DFT results

1. monoclinic Ni8Pt2Ge [No. 12]: r²SCAN Ni–Ni nearest-neighbor distance 2.46 Å, nearest-neighbour Ni–Ge distance 2.47 Å, nearest-neighbour Ni–Pt distance 2.50 Å
2. tetragonal BaSr2Cu2 [No. 127]: r²SCAN Cu–Cu nearest-neighbor distance 2.41 Å, nearest-neighbour Sr–Cu distance 3.30 Å, nearest-neighbour Ba–Cu distance 3.41 Å
3. tetragonal Sr2Cu3O4I2 [No. 139]: r²SCAN nearest-neighbour Cu–O distance 1.95 Å, nearest-neighbour Sr–O distance 2.61 Å, nearest-neighbour Sr–I distance 3.35 Å
4. trigonal RaRh2O6 [No. 162]: r²SCAN nearest-neighbour Rh–O distance 1.94 Å, nearest-neighbour Ra–O distance 2.75 Å